Calculated properties

LDA run on NbHfCaRbO₆ in #216 finished: unit cell volume = 517.6 Å³, number of formula units Z = 4
r2SCAN run on Ru₇Mo in #187 finished: unit cell volume = 110.0 Å³, number of atoms in the cell = 8
r2SCAN+rVV10 run on HoAsSe in #62 finished: unit cell volume (12 atoms) = 259.9 Å³
PBEsol run on titanium disilicide in #225 finished: volume of the unit cell (Z = 4) = 203.1 Å³, volume per atom = 16.93 Å³